formula	space group	case	theory	remark	(0/1−) acceptor level above the valence band [eV]	(0/1−) acceptor level below the conduction band [eV]
AlIn₂N₃	#36	Mg replacing In	r2SCAN with HSE06 band edges	further charges may be stable	0.43	1.63